Calculated properties

Q: What does PBEsol give for the W-Ir-Pt compound W2IrPt [I4/mmm]?
A: The Debye temperature from elastic wave velocities is 410.1 K.